[r2SCAN] YbRh [Pm-3m]: bulk elastic modulus = 109 GPa